DFT results

## V2O3F in Cmcm, at 300 kelvin
r2SCAN+U results
lattice contribution to the thermal conductivity parallel to a: 20 W/(m·K)
lattice thermal conductivity along the b axis: 15 W/(m·K)
lattice thermal conductivity κ_l in the c direction: 27 W/(m·K)

## CuAu-type In0.5Ga0.5As, at 600 kelvin
r2SCAN+rVV10 results
lattice contribution to the thermal conductivity parallel to a: 9.4 W/(m·K)
lattice thermal conductivity along the b axis: 9.4 W/(m·K)
lattice thermal conductivity κ_l in the c direction: 8.3 W/(m·K)

## MgPTe3 in C2/m, at 300 kelvin
r2SCAN+rVV10 results
κ_L: 2.2 W/(m·K)
κ_L (isotopically pure): 2.2 W/(m·K)
lattice thermal conductivity at a grain size of 100 nm: 1.5 W/(m·K)
lattice thermal diffusivity (D_lat): 1.7 mm²/s
volumetric heat capacity at constant volume: 1.27 MJ/(m³ K)
anharmonic linewidth/frequency (heat-capacity-weighted, %): 2.4

## Ca4Sb2Te in I-42d, at 300 kelvin
r2SCAN+rVV10 results
lattice contribution to the thermal conductivity parallel to a: 1.7 W/(m·K)
lattice thermal conductivity along the b axis: 1.7 W/(m·K)
lattice thermal conductivity κ_l in the c direction: 1.9 W/(m·K)